Computed values

TiPt₂ (space group Immm) / RPA on RPBE's orbitals, for r2SCAN's lowest face / RPA surface energy 2.09 J/m²